Computed values

Formula & Symmetry & Method & Enthalpy of formation [eV/atom] \\
\hline
phenacite-type Zn$_{2}$GeO$_{4}$ & - & revPBE & -1.44 \\
monoclinic Hf$_{3}$RbCs$_{2}$Ge$_{3}$SbO$_{16}$ & Cc, No. 9 & r2SCANh & -2.56 \\
NaSrZn3Si & Fmmm & r2SCAN+rVV10 & -0.11 \\
stannite-type SnCoCu$_{2}$S$_{4}$ & - & DFT-r2SCAN & -0.47 \\
monoclinic RuGa$_{2}$Sr$_{6}$O$_{12}$ & C2/m, No. 12 & DFT-r2SCAN & -2.52 \\
cubic InHf$_{3}$ & Pm$\bar{3}$m, No. 221 & DFT-r2SCAN & -0.18 \\
orthorhombic Co$_{2}$MgP & Pnma, No. 62 & DFT-r2SCAN & -0.33 \\
rhombohedral Rb₂KAl₃F₁₂ & R3̄m & DFT-r2SCAN & -3.65 \\
NaBaHfNbO6 & F-43m & SevenNet-l3i5+D3(BJ) (machine-learned potential) & -2.95 \\
orthorhombic PtIr$_{5}$Mo$_{2}$ & Amm2, No. 38 & DFT-r2SCAN & -0.31 \\
monoclinic Sn$_{5}$In$_{2}$V$_{3}$ & C2/m, No. 12 & DFT-r2SCAN & -0.02 \\
orthorhombic FeCaN$_{3}$ & Pmma, No. 51 & DFT-r2SCAN & -0.45 \\